Task: estimate the r²SCAN+rVV10 with HSE06 band edges result for an orthorhombic PbO(100)/tetragonal Na2HgO2(001) junction.
Answer: valence-band edge of PbO above that of Na2HgO2 -0.51 eV and conduction-band edge of PbO above that of Na2HgO2 -0.40 eV